Calculated properties

| compound | case | theory | remark | result |
|---|---|---|---|---|
| amorphous MgAl2O4 | Rh on Mg's site | DFT-HSE06 | this method missed its lab check; a learned potential made the glass; often inside a band | standard deviation of the vertical +1 → +2 trap level above the valence band edge, taken over sites 0.14 eV; standard deviation of the vertical 0 → -1 trap level above the valence band edge, taken over sites 0.22 eV |
| a-Hf18.18Si18.18N18.18O45.45 (at.%) | Sn dopant on a Si site (Sn_Si) | DFT-HSE06 | this method missed its lab check in oxides; a learned potential made the glass | standard deviation of the vertical -1 → 0 trap level above the valence band edge, taken over sites 0.91 eV; standard deviation of the vertical -2 → -1 trap level above the valence band edge, taken over sites 0.73 eV |
| a-N57.14Si42.86 | Sr dopant on a Si site (Sr_Si) | DFT-HSE06 | this method missed its lab check in oxides; a learned potential made the glass; only 2 of 6 sites gave a value | standard deviation of the vertical -2 → -1 trap level above the valence band edge, taken over sites 0.11 eV |
| a-Si33.33O66.67 (at.%) | interstitial Ti (Ti_i) | DFT-HSE06 | this method missed its lab check; a learned potential made the glass; HSE06 spreads holes too much in silica; only 3 of 6 sites gave a value | standard deviation of the vertical +1 → 0 trap level above the valence band edge, taken over sites 0.20 eV |
| amorphous O-In-Ga-Zn (14.3 at.% In, 14.3 at.% Ga and 14.3 at.% Zn, balance O) | gallium-site lead | DFT-HSE06 | this method missed its lab check; a learned potential made the glass; often inside a band | standard deviation of the vertical 0 → -1 trap level above the valence band edge, taken over sites 0.23 eV |
| a-Zr18.18Al18.18O63.64 (at.%) | O monovacancy (V_O) | DFT-HSE06 | this method missed its lab check; a learned potential made the glass | standard deviation of the vertical +1 → +2 trap level above the valence band edge, taken over sites 0.45 eV; standard deviation of the vertical +1 → 0 trap level above the valence band edge, taken over sites 0.10 eV; standard deviation of the vertical 0 → +1 trap level above the valence band edge, taken over sites 0.66 eV; standard deviation of the vertical -1 → 0 trap level above the valence band edge, taken over sites 0.26 eV; standard deviation of the vertical -2 → -1 trap level above the valence band edge, taken over sites 0.18 eV |
| a-Ge33.33O66.67 (at.%) | Cd dopant on a Ge site (Cd_Ge) | DFT-HSE06 | this method missed its lab check; a learned potential made the glass | standard deviation of the vertical -1 → -2 trap level above the valence band edge, taken over sites 0.45 eV; standard deviation of the vertical -2 → -1 trap level above the valence band edge, taken over sites 0.45 eV |
| a-Ti33.33O66.67 (at.%) | Ba dopant on a Ti site (Ba_Ti) | DFT-HSE06 | this method missed its lab check; a learned potential made the glass; only 3 of 6 sites gave a value | standard deviation of the vertical -2 → -1 trap level above the valence band edge, taken over sites 0.04 eV |
| a-La40O60 (at.%) | Mo dopant on a La site (Mo_La) | DFT-HSE06 | this method missed its lab check; a learned potential made the glass | standard deviation of the vertical -1 → 0 trap level above the valence band edge, taken over sites 0.32 eV |
| a-Al25Si12.5O62.5 (at.%) | electrons trapped by the film itself | DFT-HSE06 | this method missed its lab check; a learned potential made the glass; HSE06 spreads holes too much in silica; only 2 of 6 sites gave a value | standard deviation of the vertical -1 → -2 trap level above the valence band edge, taken over sites 0.04 eV |
| a-Si36.36N18.18O45.45 (at.%) | Ti dopant on a Si site (Ti_Si) | DFT-HSE06 | this method missed its lab check in oxides; a learned potential made the glass; HSE06 spreads holes too much in silica; only 3 of 6 sites gave a value; often inside a band | standard deviation of the vertical -1 → -2 trap level above the valence band edge, taken over sites 0.37 eV |
| amorphous AlN | interstitial C | DFT-HSE06 | this method missed its lab check in oxides; a learned potential made the glass; only 2 of 6 sites gave a value | standard deviation of the vertical 0 → -1 trap level above the valence band edge, taken over sites 0.29 eV |
| a-Sr20Ti20O60 (at.%) | Ta dopant on a Ti site (Ta_Ti) | DFT-HSE06 | this method missed its lab check; a learned potential made the glass; only 2 of 6 sites gave a value | standard deviation of the vertical -1 → 0 trap level above the valence band edge, taken over sites 0.23 eV |
| a-Hf33.33O66.67 (at.%) | interstitial H (H_i) | DFT-HSE06 | this method missed its lab check; a learned potential made the glass | standard deviation of the vertical -1 → 0 trap level above the valence band edge, taken over sites 0.19 eV |
| a-La20Al20O60 (at.%) | As dopant on an O site (As_O) | DFT-HSE06 | this method missed its lab check; a learned potential made the glass | standard deviation of the vertical +1 → 0 trap level above the valence band edge, taken over sites 0.14 eV; standard deviation of the vertical 0 → +1 trap level above the valence band edge, taken over sites 0.26 eV; standard deviation of the vertical 0 → -1 trap level above the valence band edge, taken over sites 0.33 eV; standard deviation of the vertical -1 → 0 trap level above the valence band edge, taken over sites 0.22 eV |